Simulation summary

- CuC₁₀N₃H₉Cl₂ in C2, no. 5: r2SCAN+rVV10 vibrational entropy S_vib at T = 50 K 40 J/(mol K), vibrational entropy S_vib at T = 100 K 100 J/(mol K), vibrational entropy S_vib at T = 200 K 205 J/(mol K), vibrational entropy S_vib at T = 298 K 292 J/(mol K), vibrational entropy S_vib at T = 600 K 520 J/(mol K), vibrational entropy S_vib at T = 1000 K 750 J/(mol K)
- PdAl with gold occupying 4 out of 12 palladium sites and antimony occupying 4 out of 12 aluminum sites: r2SCAN (remark: it fails the test of stability) volume change relative to the constituent elements -5.49 %, formation enthalpy -0.511 eV/atom, energy above the convex hull of competing phases 0.12 eV/atom
- Ca8SnBi5 in I-4: r2SCAN+rVV10 energy above hull (E_hull) 45 meV per atom, cohesive energy per atom 3.38 eV atom⁻¹, DOS at the Fermi level 0.12 per eV per atom, bare linear specific-heat coefficient γ_b 4.1 mJ/(mol K²), density 5.57 g/cm3, formation enthalpy with spin-orbit coupling -0.956 eV atom⁻¹
- Ni₆Zn₂Al in P-62m, no. 189: r2SCAN energy above hull (E_hull) 119 meV per atom, cohesive energy per atom 4.01 eV atom⁻¹, DOS at the Fermi level 0.57 per eV per atom, bare linear specific-heat coefficient γ_b 12.06 mJ/(mol K²), density 8.35 g/cm3
- Ni₂CoNpO₈ in Cmmm, no. 65: r2SCAN+U energy above hull (E_hull) 131 meV per atom, DOS at the Fermi level 0.23 per eV per atom, bare linear specific-heat coefficient γ_b 6.6 mJ/(mol K²), density 7.14 g/cm3, formation enthalpy with spin-orbit coupling -1.611 eV atom⁻¹
- VMnRuPt in Pmmm, no. 47: r2SCAN energy above hull (E_hull) 137 meV per atom, cohesive energy per atom 5.38 eV atom⁻¹, DOS at the Fermi level 1.04 per eV per atom, bare linear specific-heat coefficient γ_b 9.76 mJ/(mol K²), density 11.91 g/cm3, formation enthalpy with spin-orbit coupling -0.405 eV atom⁻¹
- NiInZrTe₃ in P2₁/m, no. 11: r2SCAN+rVV10 energy above hull (E_hull) 89 meV per atom, cohesive energy per atom 4.10 eV atom⁻¹, DOS at the Fermi level 0.43 per eV per atom, bare linear specific-heat coefficient γ_b 6.12 mJ/(mol K²), density 6.60 g/cm3, formation enthalpy with spin-orbit coupling -0.589 eV atom⁻¹
- VSnS₂Se₂ in P-3m1, no. 164, biaxially strained by -1% in the (0001) plane: PBEsol+DMFT γ 23.352 mJ/(mol K²)
- Ni₆GeTe₂ in I4mm, no. 107: r2SCAN energy above hull (E_hull) 50 meV per atom, cohesive energy per atom 4.21 eV atom⁻¹, DOS at the Fermi level 0.56 per eV per atom, bare linear specific-heat coefficient γ_b 11.79 mJ/(mol K²), density 8.72 g/cm3, formation enthalpy with spin-orbit coupling -0.166 eV atom⁻¹
- glassy Se₄₉Ge₂₅Ga₂₀As₆: r2SCAN+rVV10 (remark: a learned potential made the glass) S_vib at T = 300 K 4.64 k_B per atom, ZPE 27.8 meV per atom
- YMg₂Au in F-43m, no. 216: r2SCAN energy above hull (E_hull) 95 meV per atom, cohesive energy per atom 3.21 eV atom⁻¹, DOS at the Fermi level 0.41 per eV per atom, bare linear specific-heat coefficient γ_b 3.84 mJ/(mol K²), density 6.50 g/cm3, formation enthalpy with spin-orbit coupling -0.482 eV atom⁻¹
- Ti3CuGa3 in C2/m: r2SCAN energy above hull (E_hull) 66 meV per atom, cohesive energy per atom 4.18 eV atom⁻¹, DOS at the Fermi level 0.52 per eV per atom, bare linear specific-heat coefficient γ_b 8.54 mJ/(mol K²), density 6.43 g/cm3